{"formula": "RbCrSn₃O₈", "sg": "Cm, monoclinic", "xc": "r2SCAN", "remark": "another spin order may be lower", "net magnetic moment [μB per formula unit]": 3.00}
{"formula": "MgFeGe₂", "sg": "Pbam, orthorhombic", "xc": "r2SCAN", "net magnetic moment [μB per formula unit]": 0.00}
{"formula": "Gd₂MgTe₄", "sg": "P-3m1, trigonal", "xc": "r2SCAN", "net magnetic moment [μB per formula unit]": 7.0}
{"formula": "NaSrAg₂P₂", "sg": "P-3m1, trigonal", "xc": "r2SCAN", "net magnetic moment [μB per formula unit]": 0.00}
{"formula": "PaH₂I₂", "sg": "R-3m, rhombohedral", "xc": "r2SCAN+rVV10", "net magnetic moment [μB per formula unit]": 1.0}
{"formula": "AuGeTe", "sg": "P2₁3, cubic", "xc": "r2SCAN", "net magnetic moment [μB per formula unit]": 0.00}
{"formula": "ditungsten carbide", "sg": "Pbcn, orthorhombic", "xc": "r2SCAN", "net magnetic moment [μB per formula unit]": 0.00}
{"formula": "YGa", "sg": "Cmcm", "xc": "MS2", "net magnetic moment [μB per formula unit]": 0.00}
{"formula": "Mg₃Au₂In₂", "sg": "I4/mmm, tetragonal", "xc": "PBE", "net magnetic moment [μB per formula unit]": 0.00}
{"formula": "magnesium dodecaboride", "sg": "Fm-3m, cubic", "xc": "r2SCAN", "net magnetic moment [μB per formula unit]": 0.00}
{"formula": "ZnMn₃O₇", "sg": "R-3, rhombohedral", "xc": "PBE+U", "net magnetic moment [μB per formula unit]": 9.00}
{"formula": "Ti₂VSe₆", "sg": "C2/m, monoclinic", "xc": "r2SCAN+rVV10", "remark": "other calculations of this phase find no net moment", "net magnetic moment [μB per formula unit]": 1.39}
{"formula": "InSe₂", "sg": "P2₁/c, monoclinic", "xc": "r2SCAN+rVV10", "net magnetic moment [μB per formula unit]": 0.00}
{"formula": "CrMn₂GaN", "sg": "P4/mmm, tetragonal", "xc": "r2SCAN", "remark": "doubtful; other calculations of this phase find no net moment", "net magnetic moment [μB per formula unit]": 3.27}
{"formula": "Mn₂Co₄GeP", "sg": "P4/mmm, tetragonal", "xc": "r2SCAN", "net magnetic moment [μB per formula unit]": 11.00}
{"formula": "Na₄Ca(CN₂)₃", "sg": "Im-3m, cubic", "xc": "r2SCAN", "net magnetic moment [μB per formula unit]": 0.00}
{"formula": "Mo₃O₅", "sg": "P2₁/c, monoclinic", "xc": "r2SCAN+U", "net magnetic moment [μB per formula unit]": 0.00}
{"formula": "Ho₂RhSi₃", "sg": "P6₃/mmc, hexagonal", "xc": "r2SCAN", "remark": "4f moments left out", "net magnetic moment [μB per formula unit]": 0.00}
{"formula": "LaPdPb", "sg": "P-62m", "xc": "r2SCAN", "net magnetic moment [μB per formula unit]": 0.00}
{"formula": "YRh₃O₆", "sg": "C2/m, monoclinic", "xc": "r2SCAN", "net magnetic moment [μB per formula unit]": 0.00}
{"formula": "LaVS₄", "sg": "P4/nbm, tetragonal", "xc": "r2SCAN+rVV10", "net magnetic moment [μB per formula unit]": 0.00}
{"formula": "Mn2STe", "sg": "P-6m2", "xc": "r2SCAN+rVV10", "net magnetic moment [μB per formula unit]": 0.00}
{"formula": "TiO2", "sg": "I4/mmm", "xc": "r2SCAN+U", "net magnetic moment [μB per formula unit]": 0.00}
{"formula": "Sn₂NbTe₆", "sg": "Pm, monoclinic", "xc": "r2SCAN+rVV10", "net magnetic moment [μB per formula unit]": 0.00}
{"formula": "Li3MoO4", "sg": "Pmmn", "xc": "r2SCAN+U", "net magnetic moment [μB per formula unit]": 0.00}
{"formula": "FeNbTe₅", "sg": "Cmcm, orthorhombic", "xc": "r2SCAN+rVV10", "net magnetic moment [μB per formula unit]": 0.00}
{"formula": "Cs₅Sc₂Te₄", "sg": "P-3m1, trigonal", "xc": "r2SCAN+rVV10", "remark": "the magnetic order is undecided", "net magnetic moment [μB per formula unit]": 1.85}
{"formula": "LiCrO2", "sg": "C2/m", "xc": "AM05+U", "net magnetic moment [μB per formula unit]": 0.00}
{"formula": "Ca7Cu8NiO16", "sg": "Pmm2", "xc": "r2SCAN+U", "net magnetic moment [μB per formula unit]": 2.00}
{"formula": "MnRuAuAl", "sg": "F-43m", "xc": "WC", "remark": "another spin order may be lower", "net magnetic moment [μB per formula unit]": 4.16}
{"formula": "Hf2GeB2", "sg": "P-6m2", "xc": "r2SCAN", "net magnetic moment [μB per formula unit]": 0.00}
{"formula": "Ta₃Ga₂", "sg": "P4/mbm, tetragonal", "xc": "r2SCAN", "net magnetic moment [μB per formula unit]": 0.00}